First-principles data

| Crystal | Symmetry | Functional | N(EF) [per eV per atom] |
|---|---|---|---|
| monoclinic Pd₂Pt₅Zn₂ | No. 12 | DFT-r2SCAN | 0.82 |
| tetragonal ordered Sr₀.₇₅Ca₀.₂₅Mg | No. 123 | DFT-r2SCAN | 0.86 |
| rhombohedral PtSnSi | No. 166 | DFT-r2SCAN | 0.35 |
| tetragonal LaTa₂Al₄ | No. 139 | DFT-r2SCAN | 0.62 |